Computed values

A neutral vacancy on the Ti sublattice (V_Ti) in lanthanum dititanate (Cmc2_1, #36) (4a position, fractional coordinates 0, 0.34, 0.46, titanium-rich environment) was studied in DFT (r2SCAN), where its formation energy before geometry optimization equals 17.04 eV and its change in total magnetization equals 2 μB. Within phonons alone in r²SCAN, at 300 K, ZrNb3Al2C2 (P3m1, #156) is found to have an electron mean free path at 300 K of 6.4 nm and a phonon-limited electrical resistivity at 300 K of 30.24 uOhm cm.